According to r2SCAN, a (0001) slab of hexagonal KAs4O6N3 (P6/mmm) (top layer half a layer of K, then 3 O) has a surface energy of 0.24 J/m².

According to r2SCAN, the (11-21) surface of LaRh3Si2 (P6/mmm) (ending in half a plane of Rh over LaRh2Si2) has a surface energy of 1.59 J/m².

At the r2SCAN+rVV10 level, a (0001) slab of trigonal CaSb4Te7 (P-3m1) shows a surface energy of 0.16 J/m².

According to r2SCAN, a (110) slab of cubic PtCaSi (P2_13) (top layer half a layer of Ca, then PtCaSi) has a surface energy of 1.21 J/m².

At the r2SCAN level, a (11-22) slab of trigonal ZrGeSiO6 (P312) shows a surface energy of 1.51 J/m².

At the r2SCAN level, a (10-11) slab of trigonal ZnFe2 (P-3m1) shows a surface energy of 2.03 J/m².

At the r2SCAN+rVV10 level, the (114) surface of Pd3Pb3Bi4 (I4/m) shows a surface energy of 0.65 J/m².

According to r2SCAN+rVV10, a (0001) slab of rhombohedral ScTlSe2 (R-3m) has a surface energy of 0.34 J/m².

At the vdW-DF3-opt1 level, a (110) slab of orthorhombic V3PN (Cmcm) (11.7 Å thick layer) (remark: doubtful: it includes the strain energy of another functional's geometry) shows a surface energy of 2.50 J/m².

According to r2SCAN+rVV10, a (110) slab of tetragonal TlS (I4/mcm) (a different cut) (remark: may be polar) has a surface energy of 0.69 J/m².

According to r2SCAN, a (100) slab of perovskite GaYO3 (top layer 2 O, then Y) has a surface energy of 1.44 J/m².

According to r2SCAN, a (133) slab of orthorhombic FeNb8 (Fmmm) (spin-unpolarized) has a surface energy of 2.29 J/m².

According to r2SCAN, a (101) slab of tetragonal IrBa3O7 (P4/mbm) (top layer BaO, then O) has a surface energy of 0.64 J/m².

At the r2SCAN level, a (100) slab of tetragonal AlIn2Sc5 (I4/mmm) (8.9 Å thick layer) shows a surface energy of 1.15 J/m².

At the HSE06 level, a (10-10) slab of rhombohedral SnIn6 (R-3) (8.1 Å thick layer) (remark: doubtful: it includes the strain energy of another functional's geometry) shows a surface energy of 0.29 J/m².

According to r2SCAN, the (001) surface of BaLaCuS3 (Pnma) (ending in Ba over S) has a surface energy of 0.69 J/m².

At the PBEsol level, the (10-14) surface of Nb4As3Se (P-6m2) shows a surface energy of 1.88 J/m².

According to PBEsol, a (100) slab of tetragonal Au3Ag2 (P4/m) has a surface energy of 1.26 J/m².

At the r2SCAN level, a (111) slab of tetragonal Mn2CaGe2H (P4/mmm) shows a surface energy of 1.07 J/m².

According to PBEsol, a (010) slab of monoclinic Au2NiLa2 (C2/m) (8.0 Å thick layer) has a surface energy of 1.17 J/m².

At the rev-vdW-DF2 level, the (010) surface of TaRhGe (Pnma) (7.7 Å film) (remark: doubtful: it includes the strain energy of another functional's geometry) shows a surface energy of 2.59 J/m².

According to r2SCAN, a (10-10) slab of hexagonal AlAuSc (P-62c) (top layer Sc, then Sc and 2 Au) has a surface energy of 1.72 J/m².

At the r2SCAN+rVV10 level, the (21-34) surface of PbGeS2 (R3m) shows a surface energy of 0.34 J/m².

At the PET-OMat-S (machine-learned potential) level, a (010) slab of monoclinic Zn3NiY (P2_1/m) (8.0 Å thick layer) shows a surface energy of 1.12 J/m².

According to r2SCAN+U, a (10-1) slab of monoclinic Mn2O4B (P2_1/c) (top layer Mn2O3B, then O) has a surface energy of 0.85 J/m².

At the HSE06 level, a (110) slab of tetragonal Ga4Co5Fe (P4/mmm) (4.0 Å thick layer) (remark: doubtful: it includes the strain energy of another functional's geometry) shows a surface energy of 1.18 J/m².

At the r2SCAN level, a (10-11) slab of MAX-phase AlHf2C shows a surface energy of 2.18 J/m².

At the r2SCAN level, the (101) surface of CsK2LiGe3Si (Pnma) (remark: may be polar) shows a surface energy of 0.33 J/m².

At the r2SCAN level, a (11-22) slab of yuanjiangite (SnAu) shows a surface energy of 0.66 J/m².

According to r2SCAN+rVV10, a (10-10) slab of hexagonal BaO (P6_3/mmc) (top layer BaO, then BaO) has a surface energy of 0.60 J/m².

According to PBEsol, a (100) slab of tetragonal Bi2Y2Ba2S (I4/mmm) (7.7 Å thick layer) has a surface energy of 0.64 J/m².

At the HSE06 level, a (10-10) slab of hexagonal PdCo3 (P6_3/mmc) (8.9 Å thick layer) (remark: doubtful: it includes the strain energy of another functional's geometry) shows a surface energy of 1.17 J/m².